First-principles data

crystal & space group & functional & constant-volume heat capacity at 50 K [J/(mol K)] & constant-volume heat capacity at 100 K [J/(mol K)] & constant-volume heat capacity at 200 K [J/(mol K)] & constant-volume heat capacity at 298 K [J/(mol K)] & constant-volume heat capacity at 600 K [J/(mol K)] & constant-volume heat capacity at 1000 K [J/(mol K)] \\
\hline
MgMnMo2N4 & P2/c & r2SCAN & 9.6 & 41.6 & 103.2 & 141.6 & 181.6 & 192.8 \\